According to r2SCAN+rVV10, Al1 Ga1 Mg1 Te4 [No. 82] has a theoretical band gap of 1.72 eV.

At the DFT (r2SCAN) level, Au3 Pd1 Ta2 [No. 99] shows a theoretical band gap of 0.00 eV.